First-principles data

The Mössbauer signal from 121Sb nuclei in tetragonal K2Mg2SbAs in P4mm, no. 99 was studied in r2SCAN+rVV10, where its δIS (Sb, rel. to InSb) equals 1.35 mm/s, its Sb quadrupole coupling constant equals -2.41 mm/s, its Sb-site Vzz equals 5.51 ×10²¹ V/m² and its ηQ(Sb) equals 0.00.

Within r2SCAN meta-GGA, the 121Sb Mössbauer spectrum of LaNiPdSnSb in P4/nmm is found to have a δIS (Sb, rel. to InSb) of 2.17 mm/s, a Sb quadrupole coupling constant of -1.98 mm/s, a Sb-site Vzz of 4.53 ×10²¹ V/m² and a ηQ(Sb) of 0.00.

The Mössbauer signal from 121Sb nuclei in trigonal K3AcSb2O6 in P-3m1, no. 164 was studied in r2SCAN meta-GGA, where its δIS (Sb, rel. to InSb) equals 0.52 mm/s, its Sb quadrupole coupling constant equals 13.95 mm/s, its Sb-site Vzz equals -31.8 ×10²¹ V/m² and its ηQ(Sb) equals 0.00.

The 121Sb Mössbauer spectrum of CsTl2SbO4 in Pmn21 was studied in r2SCAN+rVV10, where its δIS (Sb, rel. to InSb) equals 5.87 mm/s, its Sb quadrupole coupling constant equals 3.50 mm/s, its Sb-site Vzz equals -7.99 ×10²¹ V/m² and its ηQ(Sb) equals 0.67.

Within r2SCAN+rVV10, the Mössbauer signal from 121Sb nuclei in tetragonal Ba4MnSb4 in P4_2/nmc, no. 137 is found to have a δIS (Sb, rel. to InSb) of 0.70 mm/s, a Sb quadrupole coupling constant of 3.08 mm/s, a Sb-site Vzz of -7.03 ×10²¹ V/m² and a ηQ(Sb) of 0.79.

Within r2SCAN meta-GGA, the Mössbauer signal from 121Sb nuclei in orthorhombic Ti8MoSb2 in Immm, no. 71 is found to have a δIS (Sb, rel. to InSb) of 2.80 mm/s, a Sb quadrupole coupling constant of -1.84 mm/s, a Sb-site Vzz of 4.19 ×10²¹ V/m² and a ηQ(Sb) of 0.70.

Within r2SCAN meta-GGA, the Mössbauer signal from 121Sb nuclei in hexagonal Hf6MoSb2 in P-62m, no. 189 is found to have a δIS (Sb, rel. to InSb) of 2.33 mm/s, a Sb quadrupole coupling constant of 0.63 mm/s, a Sb-site Vzz of -1.43 ×10²¹ V/m² and a ηQ(Sb) of 0.00.

The Mössbauer signal from 121Sb nuclei in trigonal KCdSbCl6 in P312, no. 149 was studied in r2SCAN+rVV10, where its δIS (Sb, rel. to InSb) equals -10.91 mm/s, its Sb quadrupole coupling constant equals -0.25 mm/s, its Sb-site Vzz equals 0.58 ×10²¹ V/m² and its ηQ(Sb) equals 0.00.

Within r2SCAN meta-GGA, the 121Sb Mössbauer spectrum of Rh8GeSb2 in Immm is found to have a δIS (Sb, rel. to InSb) of 1.91 mm/s, a Sb quadrupole coupling constant of 4.52 mm/s, a Sb-site Vzz of -10.3 ×10²¹ V/m² and a ηQ(Sb) of 0.68.

The Mössbauer signal from 121Sb nuclei in orthorhombic SrSb2S4 in Cmcm, no. 63 was studied in r2SCAN+rVV10, where its δIS (Sb, rel. to InSb) equals -8.29 mm/s, its Sb quadrupole coupling constant equals 1.83 mm/s, its Sb-site Vzz equals -4.17 ×10²¹ V/m² and its ηQ(Sb) equals 0.17.

The Mössbauer signal from 121Sb nuclei in tetragonal Nb8Co2PdSb4 in I-42m, no. 121 was studied in r2SCAN meta-GGA, where its δIS (Sb, rel. to InSb) equals 2.23 mm/s and its ηQ(Sb) equals 0.78.

Within r2SCAN meta-GGA, the Mössbauer signal from 121Sb nuclei in tetragonal TiPd5Sb in P4/mmm, no. 123 is found to have a δIS (Sb, rel. to InSb) of 1.01 mm/s, a Sb quadrupole coupling constant of 0.58 mm/s, a Sb-site Vzz of -1.32 ×10²¹ V/m² and a ηQ(Sb) of 0.00.

Within r2SCAN meta-GGA, the Mössbauer signal from 121Sb nuclei in orthorhombic Ni4InSb in Cmcm, no. 63 is found to have a δIS (Sb, rel. to InSb) of 2.40 mm/s, a Sb quadrupole coupling constant of -2.75 mm/s, a Sb-site Vzz of 6.28 ×10²¹ V/m² and a ηQ(Sb) of 0.59.

Within r2SCAN+rVV10, the Mössbauer signal from 121Sb nuclei in orthorhombic Sr5SiSb2 in Pnma, no. 62 is found to have a δIS (Sb, rel. to InSb) of 1.40 mm/s, a Sb quadrupole coupling constant of -2.08 mm/s, a Sb-site Vzz of 4.74 ×10²¹ V/m² and a ηQ(Sb) of 0.92.

The Mössbauer signal from 121Sb nuclei in trigonal Pt2SbAs in P3m1, no. 156 was studied in r2SCAN meta-GGA, where its δIS (Sb, rel. to InSb) equals -0.69 mm/s, its Sb quadrupole coupling constant equals -4.81 mm/s, its Sb-site Vzz equals 11.0 ×10²¹ V/m² and its ηQ(Sb) equals 0.00.

Within r2SCAN meta-GGA, the 121Sb Mössbauer spectrum of OsSbSe in P21/c is found to have a δIS (Sb, rel. to InSb) of 0.23 mm/s, a Sb quadrupole coupling constant of -16.87 mm/s, a Sb-site Vzz of 38.5 ×10²¹ V/m² and a ηQ(Sb) of 0.17.